## Ni4Au3 (space group I4/mmm)
vdW-DF2 results
remark: other calculations of this phase find no net moment
total magnetic moment per formula unit: 1.89 μB

## TiTaO₄ (space group I4₁md, No. 109)
r2SCAN results
magnetic moment per formula unit: 0.00 μB

## CuCd2AlTe4 (space group I-42m)
r2SCAN results
net magnetic moment: 0.00 μB per formula unit

## CoNi₃CuAl₅ (space group P4mm, No. 99)
LDA results
total magnetic moment per formula unit: 0.33 μB

## CrNbO₅ (space group Pnma, No. 62)
r2SCAN+U+rVV10 results
total spin moment: 1.00 μB per formula unit

## TlPaHf₂₃Si₇O₆₄ (space group P1, No. 1)
r2SCAN results
M_tot: 0.00 μB per formula unit

## SrVMoO₆ (space group P1, No. 1)
r2SCAN+U results
total magnetic moment: 1.00 μB per formula unit

## KCoIO₆ (space group C222₁, No. 20)
r2SCAN+U results
remark: the magnetic order is undecided
magnetic moment: 1.00 μB/formula unit